r²SCAN+SOC run on BaZn2(BO3)2 (P212121), electrons finished: Seebeck coefficient at 600 K (doping 1e+18 per cm³) = -489 μV/K, Seebeck coefficient at 600 K (doping 1e+19 per cm³) = -293 μV/K, Seebeck coefficient at 600 K (doping 1e+20 per cm³) = -122 μV/K
DFT-r2SCAN run on Ac3BiSn4O14 (actinium bismuth tin oxide) (R-3m, No. 166) finished: electron density of states mass = 0.45 m_e, effective density of conduction states at 300 K = 7.7e+18 per cm³, distance to the next conduction band = 1.53 eV, hole mass = 3.0 m_e, hole density of states mass = 10 m_e, effective density of valence states at 300 K = 7.9e+20 per cm³
r²SCAN+rVV10 run on C12H16Cl2O3S (P-1) finished: energy above hull = 179 meV/atom, cohesive energy = 4.52 eV/atom, density = 1.54 g/cm³
DFT-r2SCAN run on SrRuGe3 (strontium ruthenium germanide) (P6_3/mmc, No. 194) finished: mean Bader charge (Sr) = 1.35 e, mean Bader charge (Ru) = -0.38 e, mean Bader charge (Ge) = -0.32 e
the study of adsorption in HSE06 (starting from r²SCAN's structures) run on pyrite-type platinum pernitride(100) surface (remark: at this coverage) finished: adsorption energy of H by HSE06 = 0.40 eV
DFT-r2SCAN run on NaSiBO4 (P6_3, No. 173) (remark: signs depend on the cell's orientation) finished: Pockels coefficient (r13) = -0.37 pm/V, Pockels coefficient (r51) = -0.16 pm/V, Pockels coefficient (r41) = 0.09 pm/V, Pockels coefficient (r33) = -0.03 pm/V
DFT-r2SCAN run on Hf3GeO8 (P-43m) finished: vibrational free energy (50 K) = 72 meV/atom, vibrational free energy (100 K) = 71 meV/atom, vibrational free energy (200 K) = 63 meV/atom, vibrational free energy (298 K) = 48 meV/atom, vibrational free energy (600 K) = -33 meV/atom, vibrational free energy (1000 K) = -194 meV/atom
DFT-r2SCAN run on RuTa4S8 (ruthenium tantalum sulfide) (P6_3/mmc, No. 194) finished: shear modulus = 78.5 GPa, Young's modulus = 190 GPa, Poisson ratio = 0.21, density = 7.84 g/cm³, hydrostatic bulk modulus = 108 GPa, universal anisotropy index = 0.10
DFT-r2SCAN run on Hf-Nb-In compound Hf2NbIn (P4/mmm, No. 123) finished: colour CIELAB (L*) = 73, colour CIELAB (a*) = 4, colour CIELAB (b*) = -5, colour CIELAB (C*) = 6
DFT-r2SCAN run on PbPuTiO6 (lead plutonium titanium oxide) (P-31c, No. 163) finished: volume = 15 Å³ per atom
DFT-HSE06 run on AgMnRhCl6 (silver manganese rhodium chloride) (P-31c, No. 163) finished: sizes of the largest moments within atomic spheres (Mn) = 4.50 μB
r²SCAN+U run on BiFeO4 (I41md) finished: vibrational free energy (50 K) = 63 meV/atom, vibrational free energy (100 K) = 61 meV/atom, vibrational free energy (200 K) = 52 meV/atom, vibrational free energy (298 K) = 35 meV/atom, vibrational free energy (600 K) = -54 meV/atom, vibrational free energy (1000 K) = -228 meV/atom
DFT-r2SCAN run on Ta4TiVN6 (P-6) finished: phonon-limited resistivity at 300 K = 24 μΩ cm
DFT-r2SCAN run on Rb3MnH5 (rubidium manganese hydride) (I4/mcm, No. 140) finished: isochoric specific heat at 298 K = 0.504 J/(g K)
DFT-r2SCAN run on Mn-Rh-Al compound Mn5Rh6Al (Immm, No. 71) finished: largest spin moment within a sphere = 3.89 μB
DFT-r2SCAN run on Sr2NiAsN (P4/mmm) finished: colour CIELAB (L*) = 75, colour CIELAB (a*) = -2, colour CIELAB (b*) = 2, colour CIELAB (C*) = 3
r²SCAN+rVV10 run on AlNS2Cl6 (P21/m) finished: electron density of states mass = 8.2 m_e, effective density of conduction states at 300 K = 5.9e+20 per cm³, distance to the next conduction band = 0.00 eV, hole mass = 7.2 m_e, hole density of states mass = 6.1 m_e, effective density of valence states at 300 K = 3.7e+20 per cm³
r²SCAN+SOC run on AuSiP (R3m, No. 160) (remark: The undoped crystal's own electrons and holes change the coefficient by 10 μV/K or more up to 10¹⁹ per cm³ at 900 K, and the second set's often at heavier doping and lower temperature too. Those values hang on the gap, and on giving electrons and holes the same relaxation time. r2SCAN usually makes a gap too narrow. HSE06 gives these bands a gap of 1.34 eV) finished: undoped conductivity over relaxation time (600 K) = 0.0018 ×10¹⁸ per Ω m s, undoped conductivity over relaxation time (900 K) = 0.085 ×10¹⁸ per Ω m s
DFT-HSE06 run on AlNbO4 (P2/c) finished: computed band gap = 4.7 eV
r²SCAN+rVV10 run on In0.17As0.26Se0.57 glass (remark: a learned potential made the glass; this method failed its lab check; its conductivities tend to be low) finished: Allen-Feldman thermal conductivity at 300 K = 0.174 W/(m K), thermal diffusivity at 300 K = 0.123 mm²/s
DFT-r2SCAN run on YIrCuGe2 (yttrium iridium copper germanide) (I-4m2, No. 119) finished: interband ε2 (0.5 eV) = 56, interband ε2 (0.75 eV) = 46, interband ε2 (1 eV) = 39, interband ε2 (1.25 eV) = 20, interband ε2 (1.5 eV) = 15, interband ε2 (2 eV) = 10
r²SCAN with HSE06 band edges run on Cu2CdSnSe2S2 (C2, No. 5), Sb atom occupying a Sn lattice site, in the growth that favours it most finished: formation energy with Fermi level at valence band top (charge +1) = 0.27 eV, formation energy with Fermi level at valence band top (charge 0) = 0.91 eV, formation energy with Fermi level at valence band top (charge -1) = 1.93 eV
r²SCAN+rVV10 run on K3Ce2HfS6 (C2/m) finished: volume = 26 Å³ per atom
DFT-r2SCAN run on La-Ir-Ag compound La4Ir2Ag5 (P2/m, No. 10) finished: states at the Fermi level per eV per atom of its element (La 5d) = 0.66, states at the Fermi level per eV per atom of its element (La 4f) = 0.056, states at the Fermi level per eV per atom of its element (Ir 5d) = 0.21, states at the Fermi level per eV per atom of its element (Ag 4d) = 0.030